First-principles data

MnAcO3 in Imma by r²SCAN+U → cell volume V (20 atoms) 252.0 Å³, volume per atom 12.60 Å³
Ba4SeSH4 in Cmmm by DFT (LDA) → cell volume V 439.6 Å³, number of atoms in the cell 20